{"compound": "MnHfO3", "space_group": "R-3", "method": "hybrid DFT (HSE06)", "magnitude of the largest Mn magnetic moment within atomic spheres [μ_B]": 4.24}